First-principles data

| formula | space group | functional | G-modulus [GPa] | modulus of elasticity [GPa] | Poisson's ratio (μ) | mass density [g/cm³] | K [GPa] | universal anisotropic index |
|---|---|---|---|---|---|---|---|---|
| BaLaCuTiO6 | Pmma | r2SCAN | 109 | 272 | 0.25 | 6.65 | 183 | 0.01 |